First-principles data

monoclinic strontium indium oxide (SrIn2O4) [P21/m] / r²SCAN / mean bond length at the Sr site for 7-fold coordination: 2.668 angstrom